DFT results

Calculations on monoclinic Sn2Zn2AsP3 in C2 with r²SCAN yield a dominant Raman mode frequency of 223 cm^-1, an area % of the strongest Raman peak of 21, a Raman efficiency of the strongest peak of 4000 ×10⁻⁹ per cm per sr, a total Raman scattering efficiency of 20000 ×10⁻⁹ per cm per sr and an orientationally averaged clamped-ion permittivity of 11.18. With r2SCAN+rVV10 and r2SCAN, we obtain for tetragonal AlInAg2Se4 in I-4 a dominant Raman mode frequency of 171 cm^-1, an area % of the strongest Raman peak of 64, a Raman efficiency of the strongest peak of 5600 ×10⁻⁹ per cm per sr, a total Raman scattering efficiency of 8800 ×10⁻⁹ per cm per sr and an orientationally averaged clamped-ion permittivity of 6.98. With r2SCAN+rVV10 and r2SCAN, we obtain for orthorhombic MgCaSrP2 in Cmc21 a dominant Raman mode frequency of 185 cm^-1, an area % of the strongest Raman peak of 15, a Raman efficiency of the strongest peak of 190 ×10⁻⁹ per cm per sr, a total Raman scattering efficiency of 1300 ×10⁻⁹ per cm per sr and an orientationally averaged clamped-ion permittivity of 7.09. When MoO3 (Pnma) is measured, the electronic permittivity is 5.31. With r2SCAN+rVV10 and r2SCAN, we obtain for monoclinic MoO3 in Pc a dominant Raman mode frequency of 101 cm^-1, an area % of the strongest Raman peak of 22, a Raman efficiency of the strongest peak of 5700 ×10⁻⁹ per cm per sr, a total Raman scattering efficiency of 26000 ×10⁻⁹ per cm per sr and an orientationally averaged clamped-ion permittivity of 5.52. With r²SCAN, we obtain for monoclinic LuP3O9 in Cc a dominant Raman mode frequency of 1201 cm^-1, an area % of the strongest Raman peak of 22, a Raman efficiency of the strongest peak of 37 ×10⁻⁹ per cm per sr, a total Raman scattering efficiency of 170 ×10⁻⁹ per cm per sr and an orientationally averaged clamped-ion permittivity of 2.47. Calculations on LaAgNb2O7 in I-4m2 with r²SCAN yield a dominant Raman mode frequency of 899 cm^-1, an area % of the strongest Raman peak of 31, a Raman efficiency of the strongest peak of 950 ×10⁻⁹ per cm per sr, a total Raman scattering efficiency of 3000 ×10⁻⁹ per cm per sr and an orientationally averaged clamped-ion permittivity of 4.73. Calculations on tetragonal In2TeSe2 in I41md with r2SCAN+rVV10 and r2SCAN yield a dominant Raman mode frequency of 147 cm^-1, an area % of the strongest Raman peak of 71, a Raman efficiency of the strongest peak of 3800 ×10⁻⁹ per cm per sr, a total Raman scattering efficiency of 5400 ×10⁻⁹ per cm per sr and an orientationally averaged clamped-ion permittivity of 5.95. With r2SCAN+rVV10 and r2SCAN, we obtain for Ag3NbTe4 in P-43m a dominant Raman mode frequency of 160 cm^-1, an area % of the strongest Raman peak of 45, a Raman efficiency of the strongest peak of 4700 ×10⁻⁹ per cm per sr, a total Raman scattering efficiency of 10000 ×10⁻⁹ per cm per sr and an orientationally averaged clamped-ion permittivity of 7.21. Calculations on orthorhombic Bi2O6Se in Ccce with r²SCAN yield a dominant Raman mode frequency of 819 cm^-1, an area % of the strongest Raman peak of 34, a Raman efficiency of the strongest peak of 780 ×10⁻⁹ per cm per sr, a total Raman scattering efficiency of 2300 ×10⁻⁹ per cm per sr and an orientationally averaged clamped-ion permittivity of 5.10. With r²SCAN, we obtain for hexagonal Al5C3N in P63/mmc a dominant Raman mode frequency of 858 cm^-1, an area % of the strongest Raman peak of 53, a Raman efficiency of the strongest peak of 390 ×10⁻⁹ per cm per sr, a total Raman scattering efficiency of 750 ×10⁻⁹ per cm per sr and an orientationally averaged clamped-ion permittivity of 6.52. Calculations on ZrV2O7 in Pa-3 with r²SCAN yield a dominant Raman mode frequency of 795 cm^-1, an area % of the strongest Raman peak of 52, a Raman efficiency of the strongest peak of 930 ×10⁻⁹ per cm per sr, a total Raman scattering efficiency of 1800 ×10⁻⁹ per cm per sr and an orientationally averaged clamped-ion permittivity of 3.86. With r2SCAN+rVV10 and r2SCAN, we obtain for tetragonal SnAlCuSe4 in I-4 a dominant Raman mode frequency of 182 cm^-1, an area % of the strongest Raman peak of 39, a Raman efficiency of the strongest peak of 17000 ×10⁻⁹ per cm per sr, a total Raman scattering efficiency of 44000 ×10⁻⁹ per cm per sr and an orientationally averaged clamped-ion permittivity of 8.24. With r²SCAN, we obtain for orthorhombic ZnSr2O3 in Pnma a dominant Raman mode frequency of 530 cm^-1, an area % of the strongest Raman peak of 11, a Raman efficiency of the strongest peak of 14 ×10⁻⁹ per cm per sr, a total Raman scattering efficiency of 130 ×10⁻⁹ per cm per sr and an orientationally averaged clamped-ion permittivity of 3.77. Calculations on tetragonal ScGe2TaO8 in I-4m2 with r²SCAN yield a dominant Raman mode frequency of 377 cm^-1, an area % of the strongest Raman peak of 26, a Raman efficiency of the strongest peak of 150 ×10⁻⁹ per cm per sr, a total Raman scattering efficiency of 570 ×10⁻⁹ per cm per sr and an orientationally averaged clamped-ion permittivity of 4.36. Calculations on orthorhombic WNd2O6 in P212121 with r²SCAN yield a dominant Raman mode frequency of 818 cm^-1, an area % of the strongest Raman peak of 23, a Raman efficiency of the strongest peak of 240 ×10⁻⁹ per cm per sr, a total Raman scattering efficiency of 1000 ×10⁻⁹ per cm per sr and an orientationally averaged clamped-ion permittivity of 4.36. Calculations on orthorhombic Ti2La2O7 in Cmc21 with r²SCAN yield a dominant Raman mode frequency of 225 cm^-1, an area % of the strongest Raman peak of 11, a Raman efficiency of the strongest peak of 360 ×10⁻⁹ per cm per sr, a total Raman scattering efficiency of 3400 ×10⁻⁹ per cm per sr and an orientationally averaged clamped-ion permittivity of 5.16. With r²SCAN, we obtain for beta-AgVO3 in Cm a dominant Raman mode frequency of 894 cm^-1, an area % of the strongest Raman peak of 21, a Raman efficiency of the strongest peak of 3700 ×10⁻⁹ per cm per sr, a total Raman scattering efficiency of 18000 ×10⁻⁹ per cm per sr and an orientationally averaged clamped-ion permittivity of 6.15. With r2SCAN+rVV10 and r2SCAN, we obtain for BaAg2SiSe3S in Cm a dominant Raman mode frequency of 271 cm^-1, an area % of the strongest Raman peak of 51, a Raman efficiency of the strongest peak of 1200 ×10⁻⁹ per cm per sr, a total Raman scattering efficiency of 2300 ×10⁻⁹ per cm per sr and an orientationally averaged clamped-ion permittivity of 6.41. When ZrSiO4 (zircon, I41/amd) is measured, the electronic permittivity is 3.84 (at optical frequencies, approximate). Calculations on reidite (ZrSiO4) with r²SCAN yield a dominant Raman mode frequency of 402 cm^-1, an area % of the strongest Raman peak of 27, a Raman efficiency of the strongest peak of 75 ×10⁻⁹ per cm per sr, a total Raman scattering efficiency of 280 ×10⁻⁹ per cm per sr and an orientationally averaged clamped-ion permittivity of 4.23. With r2SCAN+rVV10 and r2SCAN, we obtain for Mg2Ga2Se2S3 in P-3m1 a dominant Raman mode frequency of 76 cm^-1, an area % of the strongest Raman peak of 39, a Raman efficiency of the strongest peak of 1300 ×10⁻⁹ per cm per sr, a total Raman scattering efficiency of 3200 ×10⁻⁹ per cm per sr and an orientationally averaged clamped-ion permittivity of 5.60. With r²SCAN, we obtain for rhombohedral Mg2BiYO6 in R3 a dominant Raman mode frequency of 621 cm^-1, an area % of the strongest Raman peak of 44, a Raman efficiency of the strongest peak of 890 ×10⁻⁹ per cm per sr, a total Raman scattering efficiency of 2000 ×10⁻⁹ per cm per sr and an orientationally averaged clamped-ion permittivity of 4.19. With r²SCAN, we obtain for NiSi2 in Fm-3m a dominant Raman mode frequency of 329 cm^-1. With r²SCAN, we obtain for orthorhombic RbGeB3O7 in Pna21 a dominant Raman mode frequency of 437 cm^-1, an area % of the strongest Raman peak of 19, a Raman efficiency of the strongest peak of 29 ×10⁻⁹ per cm per sr, a total Raman scattering efficiency of 150 ×10⁻⁹ per cm per sr and an orientationally averaged clamped-ion permittivity of 2.47. With r²SCAN, we obtain for hexagonal Zn3YN3 in P63/mmc a dominant Raman mode frequency of 504 cm^-1, an area % of the strongest Raman peak of 60, a Raman efficiency of the strongest peak of 1100 ×10⁻⁹ per cm per sr, a total Raman scattering efficiency of 1800 ×10⁻⁹ per cm per sr and an orientationally averaged clamped-ion permittivity of 7.42.